Simulation summary

- Pb2HfTiO6 (P4/mmm), P4/mmm order with 67% unlike pairs: r2SCAN energy per atom referenced to the Fm-3m atomic arrangement 11.15 meV/atom